{"formula": "MgInZrN3", "sg": "Imm2", "xc": "r2SCAN meta-GGA", "unit cell volume (Z = 2) [Å³]": 141.7, "volume per atom [Å³]": 11.81}
{"formula": "Zn2Te3O8", "sg": "C2/c", "xc": "r2SCAN meta-GGA", "unit cell volume [Å³]": 769.1, "number of formula units Z": 4}
{"formula": "CaSrSn2O6", "sg": "P4/mmm", "xc": "rigid-ion Morse (force field)", "unit cell volume [Å³]": 132.0, "number of formula units Z": 1}
{"formula": "In2SnGeO7", "sg": "Cm", "xc": "HSE06 hybrid DFT", "unit cell volume [Å³]": 304.6, "number of formula units Z": 2, "volume per atom [Å³]": 13.84}
{"formula": "hcp Pt", "xc": "DFT (PBEsol)", "unit cell volume (2 atoms) [Å³]": 30.19}
{"formula": "Ta2Mo5", "sg": "R-3m", "xc": "AM05", "unit cell volume (hexagonal axes, 21 atoms) [Å³]": 332.3, "volume per atom [Å³]": 15.82}
{"formula": "MgUHf22O24N16", "sg": "Pm", "xc": "r2SCANh", "unit cell volume [Å³]": 889.0, "number of atoms in the cell": 64}
{"formula": "monteponite (CdO)", "xc": "revTPSS", "unit cell volume (Z = 4) [Å³]": 105.7}
{"formula": "RhNiCu", "sg": "Fmm2", "xc": "DFT (PBE)", "unit cell volume (12 atoms) [Å³]": 152.8}
{"formula": "CaZrAs2", "sg": "R-3m", "xc": "DFT-LDA", "unit cell volume (hexagonal axes, 12 atoms) [Å³]": 259.4}
{"formula": "CsAs3O8", "sg": "C2/c", "xc": "HSE06 hybrid DFT", "unit cell volume [Å³]": 709.4, "number of atoms in the cell": 48}
{"formula": "ZnNi2O4", "sg": "Fd-3m", "xc": "DFT (PBE)", "unit cell volume (56 atoms) [Å³]": 567.9}